First-principles data

Calculations on C14H8Cl4K2O5 [C2/c] with r2SCAN+rVV10 yield an electron effective mass along [010] of 2.8 m₀ and an effective mass of electrons along the crystallographic c axis of 3.3 m₀. Calculations on C5H13N3O3 [P-1] with r2SCAN+rVV10 yield an effective mass of electrons at an angle of 14° to the crystallographic a axis of 16 m₀ and an electron mass 21° off the [011̄] direction of 24 m₀. With r2SCAN+rVV10, we obtain for C₁₄H₂₈CdN₂O₁₂S₂ [P1̄] an electron mass 6° off the [11̄0] direction of 0.91 m₀, an electron mass 20° off the [111̄] direction of 3.0 m₀ and an electron mass 15° off the [101] direction of 5.9 m₀. Calculations on 6H-RbMgCl3 [P63/mmc] with r2SCAN+rVV10 yield a mn* parallel to the (001) plane of 0.38 m₀ and an effective mass of electrons along the crystallographic c axis of 0.66 m₀. With r2SCAN+U, we obtain for CsTiVF₆ [Imma] an electron effective mass along [010] of 2.4 m₀ and an effective mass of electrons along the crystallographic c axis of 48 m₀. With r2SCAN+U, we obtain for BaTi₁₀O₂₀ [P1̄] an electron mass 13° off the [111] direction of 3.6 m₀, an electron mass 26° off the [11̄1̄] direction of 7.2 m₀ and an electron mass 14° off the [011̄] direction of 11 m₀. With r2SCAN meta-GGA, we obtain for NaCaAsO₄ [Pnma] an effective mass of electrons along the crystallographic c axis of 0.48 m₀, an electron effective mass along the a axis of 0.50 m₀ and an electron effective mass along [010] of 0.53 m₀. With r2SCAN+U, we obtain for Ba₃Zr₂VO₉ [C2/m] an electron effective mass at 3° from the normal to the bc plane of 1.1 m₀, an electron effective mass along [010] of 2.9 m₀ and a me* at 3° from c of 7.1 m₀. Calculations on Ce4ThO10 [I4/m] with r2SCAN meta-GGA yield a mn* parallel to the (001) plane of 17 m₀ and an effective mass of electrons along the crystallographic c axis of 21 m₀. With r2SCAN+U, we obtain for Cs₂V₄O₉ [P4₂/m] a mn* parallel to the (001) plane of 28 m₀ and an effective mass of electrons along the crystallographic c axis of 25 m₀. Calculations on K₂(N₃)Cl [P4/mbm] with r2SCAN meta-GGA yield a mn* parallel to the (001) plane of 0.69 m₀ and an effective mass of electrons along the crystallographic c axis of 2.0 m₀. Calculations on indium monosulfide [R3̄m] with r2SCAN+rVV10 yield a mn* parallel to the (001) plane of 0.21 m₀ and an effective mass of electrons along the crystallographic c axis of 0.15 m₀. When InS (orthorhombic, Pnnm) is measured, the electron mass is 0.4 m_e. Calculations on FrTcF₆ [R3̄m] with r2SCAN meta-GGA yield a mn* parallel to the (001) plane of 13 m₀ and an effective mass of electrons along the crystallographic c axis of 15 m₀. Calculations on C₁₆H₁₄N₄O [P2₁] with r2SCAN+rVV10 yield an effective mass of electrons at an angle of 4° to the crystallographic a axis of 2.5 m₀, an electron effective mass along [010] of 4.0 m₀ and an electron effective mass at 4° from the normal to the ab plane of 27 m₀. Calculations on Rb3YCl6 [C2/c] with r2SCAN+rVV10 yield an electron effective mass along [010] of 1.4 m₀, a me* at 5° from c of 4.3 m₀ and an electron effective mass at 5° from the normal to the bc plane of 10 m₀. With r2SCAN+rVV10, we obtain for Cd₂ZnTe₃ [Cc] an electron effective mass at 4° from the normal to the bc plane of 0.10 m₀ and an electron effective mass perpendicular to that direction of 0.11 m₀. With r2SCAN+U, we obtain for BaMnO₂Br [Cmcm] an effective mass of electrons along the crystallographic c axis of 1.0 m₀ and an electron effective mass along the a axis of 6.3 m₀. Calculations on Na₂NiPd₂O₆ [C2/m] with r2SCAN+U yield an electron mass 15° off the [101̄] direction of 1.7 m₀, an electron effective mass along [010] of 1.8 m₀ and an electron mass 11° off the [101] direction of 4.0 m₀. With r2SCAN+rVV10, we obtain for Tl₃SmBi₂S₆ [C2/m] an electron mass 7° off the [101̄] direction of 0.17 m₀, an electron effective mass along [010] of 0.36 m₀ and an electron mass 12° off the [101] direction of 0.38 m₀. Calculations on Ca₃MnO₄ [Cmmm] with r2SCAN+U yield an electron effective mass along [010] of 0.63 m₀, an electron effective mass along the a axis of 0.98 m₀ and an effective mass of electrons along the crystallographic c axis of 1.0 m₀. With r2SCAN+U, we obtain for K₂MnBr₂F₂ [I4/mmm] a mn* parallel to the (001) plane of 0.48 m₀ and an effective mass of electrons along the crystallographic c axis of 0.39 m₀. With r2SCAN+rVV10, we obtain for Ba₂ZrS₄ [P2₁/m] an electron effective mass at 7° from the normal to the ab plane of 0.52 m₀, an electron effective mass along [010] of 0.83 m₀ and an effective mass of electrons at an angle of 7° to the crystallographic a axis of 1.2 m₀. Calculations on KCo₅S₈ [C2/m] with r2SCAN meta-GGA yield an electron mass 24° off the [101] direction of 1.3 m₀, an electron effective mass along [010] of 2.1 m₀ and an electron mass 17° off the [101̄] direction of 28 m₀. Calculations on NH₄NiWSe₄ [P1] with r2SCAN+rVV10 yield an electron mass 15° off the [110] direction of 1.8 m₀, an electron mass 6° off the [11̄0] direction of 5.0 m₀ and an electron effective mass at 3° from the normal to the ab plane of 26 m₀.